With r2SCAN, we obtain for Mg3Zn2In in Cmmm a plasma energy of 8.75 eV, a Fermi velocity vF (rms) of 13.1 ×10⁵ m/s, a ρλ of 8.76 ×10⁻¹⁶ Ω m², a lowest plasma frequency ωp of 8.65 eV, an ωp,max of 8.94 eV and a figure of merit ρλ along the optimal transport axis of 8.49 ×10⁻¹⁶ Ω m². Calculations on Ca3Cu4Zn2 in C2/m with r2SCAN yield a plasma energy of 4.69 eV, a Fermi velocity vF (rms) of 5.67 ×10⁵ m/s, a ρλ of 13.8 ×10⁻¹⁶ Ω m², a lowest plasma frequency ωp of 3.10 eV, an ωp,max of 5.70 eV and a figure of merit ρλ along the optimal transport axis of 10.1 ×10⁻¹⁶ Ω m². Calculations on HfFeGe in I4/mmm with r2SCAN yield a plasma energy of 3.85 eV, a Fermi velocity vF (rms) of 4.37 ×10⁵ m/s, a ρλ of 15.5 ×10⁻¹⁶ Ω m², a lowest plasma frequency ωp of 3.76 eV, an ωp,max of 4.03 eV and a figure of merit ρλ along the optimal transport axis of 14.7 ×10⁻¹⁶ Ω m². With r2SCAN, we obtain for Na4Pu3HfS8 in R-3m a plasma energy of 0.56 eV, a Fermi velocity vF (rms) of 0.72 ×10⁵ m/s, a ρλ of 136 ×10⁻¹⁶ Ω m², a lowest plasma frequency ωp of 0.28 eV, an ωp,max of 0.65 eV and a figure of merit ρλ along the optimal transport axis of 99.5 ×10⁻¹⁶ Ω m². Calculations on PtCu6Zn2 in C2/m with r2SCAN yield a plasma energy of 7.14 eV, a Fermi velocity vF (rms) of 9.46 ×10⁵ m/s, a ρλ of 9.50 ×10⁻¹⁶ Ω m², a lowest plasma frequency ωp of 5.76 eV, an ωp,max of 7.95 eV and a figure of merit ρλ along the optimal transport axis of 7.70 ×10⁻¹⁶ Ω m². Calculations on ordered Pd3In1.5Ga0.5 in P21/m with r2SCAN yield a plasma energy of 5.21 eV, a Fermi velocity vF (rms) of 6.78 ×10⁵ m/s, a ρλ of 12.9 ×10⁻¹⁶ Ω m², a lowest plasma frequency ωp of 4.56 eV, an ωp,max of 5.96 eV and a figure of merit ρλ along the optimal transport axis of 10.2 ×10⁻¹⁶ Ω m². With r2SCAN, we obtain for Sc3HfAg2 in P4/mmm a plasma energy of 3.11 eV, a Fermi velocity vF (rms) of 2.92 ×10⁵ m/s, a ρλ of 16.8 ×10⁻¹⁶ Ω m², a lowest plasma frequency ωp of 2.17 eV, an ωp,max of 3.48 eV and a figure of merit ρλ along the optimal transport axis of 14.0 ×10⁻¹⁶ Ω m². With r2SCAN+rVV10, we obtain for Ba4PtSeBr2 in P2/m a plasma energy of 1.56 eV, a Fermi velocity vF (rms) of 2.94 ×10⁵ m/s, a ρλ of 63.3 ×10⁻¹⁶ Ω m², a lowest plasma frequency ωp of 0.69 eV, an ωp,max of 2.33 eV and a figure of merit ρλ along the optimal transport axis of 30.1 ×10⁻¹⁶ Ω m². Calculations on FeCoAl2 in Pmma with r2SCAN yield a plasma energy of 3.83 eV, a Fermi velocity vF (rms) of 3.71 ×10⁵ m/s, a ρλ of 13.6 ×10⁻¹⁶ Ω m², a lowest plasma frequency ωp of 3.09 eV, an ωp,max of 4.25 eV and a figure of merit ρλ along the optimal transport axis of 8.96 ×10⁻¹⁶ Ω m². With r2SCAN, we obtain for Ca13Zn2 in P-1 a plasma energy of 1.98 eV, a Fermi velocity vF (rms) of 2.57 ×10⁵ m/s, a ρλ of 35.4 ×10⁻¹⁶ Ω m², a lowest plasma frequency ωp of 1.81 eV, an ωp,max of 2.23 eV and a figure of merit ρλ along the optimal transport axis of 29.0 ×10⁻¹⁶ Ω m². With r2SCAN, we obtain for PdRhIrS4 in Imma a plasma energy of 2.46 eV, a Fermi velocity vF (rms) of 2.56 ×10⁵ m/s, a ρλ of 22.5 ×10⁻¹⁶ Ω m², a lowest plasma frequency ωp of 2.31 eV, an ωp,max of 2.64 eV and a figure of merit ρλ along the optimal transport axis of 20.1 ×10⁻¹⁶ Ω m². Calculations on La5Pb3S in P63/mcm with r2SCAN yield a plasma energy of 1.25 eV, a Fermi velocity vF (rms) of 1.98 ×10⁵ m/s, a ρλ of 66.7 ×10⁻¹⁶ Ω m², a lowest plasma frequency ωp of 1.09 eV, an ωp,max of 1.53 eV and a figure of merit ρλ along the optimal transport axis of 47.3 ×10⁻¹⁶ Ω m². Calculations on CaPd2Au in R-3m with r2SCAN yield a plasma energy of 3.63 eV, a Fermi velocity vF (rms) of 5.02 ×10⁵ m/s, a ρλ of 19.9 ×10⁻¹⁶ Ω m², a lowest plasma frequency ωp of 3.41 eV, an ωp,max of 4.02 eV and a figure of merit ρλ along the optimal transport axis of 17.7 ×10⁻¹⁶ Ω m². With r2SCAN+rVV10, we obtain for Y4SnBiSe2 in P2/m a plasma energy of 3.55 eV, a Fermi velocity vF (rms) of 7.14 ×10⁵ m/s, a ρλ of 28.0 ×10⁻¹⁶ Ω m², a lowest plasma frequency ωp of 3.50 eV, an ωp,max of 3.62 eV and a figure of merit ρλ along the optimal transport axis of 26.8 ×10⁻¹⁶ Ω m². Calculations on ordered LaMg0.5Zn2.5 in Cmcm with r2SCAN yield a plasma energy of 2.70 eV, a Fermi velocity vF (rms) of 3.10 ×10⁵ m/s, a ρλ of 22.4 ×10⁻¹⁶ Ω m², a lowest plasma frequency ωp of 1.97 eV, an ωp,max of 3.09 eV and a figure of merit ρλ along the optimal transport axis of 17.9 ×10⁻¹⁶ Ω m². With r2SCAN, we obtain for La5CuPb3 in P63/mcm a plasma energy of 1.81 eV, a Fermi velocity vF (rms) of 2.45 ×10⁵ m/s, a ρλ of 40.6 ×10⁻¹⁶ Ω m², a lowest plasma frequency ωp of 1.21 eV, an ωp,max of 2.63 eV and a figure of merit ρλ along the optimal transport axis of 20.1 ×10⁻¹⁶ Ω m².